Computed values

## intermetallic FeCo2Pt6Ni3 (C2/m, no. 12)
SevenNet-0 (machine-learned potential) results
cell volume: 324.2 Å³
number of formula units Z: 2

## SnGe2Sb (R-3m, no. 166)
r2SCAN+rVV10 results
volume of the conventional unit cell (hexagonal axes, Z = 6): 683.8 Å³

## MoP2 (molybdenum diphosphide) (C2/m, no. 12)
PBE results
unit-cell volume (Z = 4): 176.5 Å³

## intermetallic Be8HfNb3 (Fmmm, no. 69)
PBEsol results
unit cell volume: 563.3 Å³
number of formula units Z: 4